DFT results

At the GGA-PBEsol level, monoclinic Ti2V6Zr [C2/m, #12] shows a mean distance from the V site to its 14 nearest neighbours of 2.846 Å.